Crystal & Symmetry & Theory & Result \\
\hline
GaAl$_{5}$P$_{3}$As$_{3}$ & Cm, monoclinic & PBE & unit cell volume 532.2 Å³; number of formula units Z 2 \\
CH$_{3}$Cl & P2$_{1}$/c, monoclinic & PET-OMat-S+D3(BJ) (machine-learned potential) & unit cell volume 256.7 Å³; number of formula units Z 4 \\
titanium diantimonide (TiSb$_{2}$) & P4/nmm, tetragonal & MS1 & unit cell volume 133.2 Å³; number of atoms in the cell 6 \\
cubic Cs3Sb & Fm-3m & PET-OMAD-S+D3(BJ) (machine-learned potential) & unit cell volume 670.5 Å³; number of atoms in the cell 16 \\